First-principles data

Crystal	Symmetry	Theory	Volume of the unit cell [Å³]	Number of formula units Z
Ni4Ta2O9	P-3c1	r²SCAN+U	318.0	2